formula	functional	remark	Young's modulus [GPa]	mean bond length [Å]	formation energy [eV/atom]	pressure [GPa]
a-SiCN:H (49 at.% Si, 13 at.% C, 18 at.% N and 20 at.% H, ρ = 1.963 g/cm³)	r2SCAN+rVV10	a learned potential made the glass	85.530	1.966	-0.161	-3.572